DFT results

AgZnGaTe3 (C2221), temperature: 300; Boltzmann equation in the hybrid HSE06; orientation-averaged phonon thermal conductivity at 300 K calculated with the HSE06 hybrid functional 3.2 W/(m K); min. principal κL (300 K, BTE, HSE06) 2.91 W/(m K); κL anisotropy (max/min) at 300 K from the HSE06 phonon BTE 1.19; mean relative phonon linewidth at 300 K (BTE, HSE06) 1.76 %; HSE06 BTE fraction of phonon thermal conductivity arising from intermode tunneling at 300 K 3.45 %